Crystal & Space group & Functional & Hole self-trapping energy [eV] & Depth of the self-trapped hole's level [eV] \\
\hline
MgZrF$_{6}$ (magnesium fluorozirconate) & R$\bar{3}$, #148 & DFT-r2SCAN & 1.92 & 4.65 \\